First-principles data

- tephroite (manganese orthosilicate): RPBE spin moment per Mn atom 4.04 Bohr magnetons [measured: ordered moment 5 μB (orthorhombic, for Mn, 4.2 K)]